According to DFT-r2SCAN, amorphous Ti54Ni46 (remark: a learned potential made the glass; some cells are partly ordered) has a ρ_KG(300 K) of 209 μΩ-cm.